DFT results

According to r2SCAN, SrPrCoO4 in I4mm has a unit-cell volume (Z = 2) of 175.0 Å³ and a volume per atom of 12.50 Å³. According to MACE-MPA-0 (machine-learned potential), MoCo3Si5 in P3m1 has a volume of the conventional unit cell (9 atoms) of 121.9 Å³.